Calculated properties

Cd6TiO8 [Fm-3m, No. 225] by PBEsol (remark: doubtful: the gap is so narrow that the bands may be inverted) => effective mass of electrons 0.19 m0
ordered LiTa0.5Nb0.5O3 [Imm2, No. 44] by r2SCAN => effective mass of electrons 0.59 m0
Na8Mn4O11 [P1] by r²SCAN+U => effective mass of electrons 8.50 m0
C10H17N3PbS2 [P-1] by r²SCAN+rVV10 => effective mass of electrons 0.94 m0
Na6MgO4 [P6_3mc, No. 186] by r2SCAN => effective mass of electrons 0.42 m0
BaPd(NO2)4·H2O [P2_1/c, No. 14] by r2SCAN => effective mass of electrons 9.20 m0
Nd2CoPtO6 [P2_1/c, No. 14] by r²SCAN+U => effective mass of electrons 2.80 m0
ordered Mg0.5Cd0.5SnO3 [Pm, No. 6] by LDA => effective mass of electrons 0.24 m0
Sr3Al2O6 [I4/mmm, No. 139], under biaxial strain of +2.4% in the (100) plane, other dimensions fixed by LDA => effective mass of electrons 0.49 m0
C6H4LiNO3 [C2/c] by r²SCAN+rVV10 => effective mass of electrons 3.30 m0
Rb3SbF6 [R3, No. 146] by r2SCAN (remark: doubtful) => effective mass of electrons 2.05 m0
K4La3NpSe8 [R-3m] by r²SCAN+rVV10 => effective mass of electrons 0.67 m0